Computed values

r2SCAN run on Ca3ZnS4 in P-43m, No. 215 finished: Debye mean of the sound speeds = 2.22 km/s, highest sound speed in any direction = 5.33 km/s, lowest sound speed in any direction = 1.47 km/s, acoustic impedance of a polycrystal = 11.9 MRayl, least lattice thermal conductivity at 300 K by Cahill's model = 0.51 W/(m K)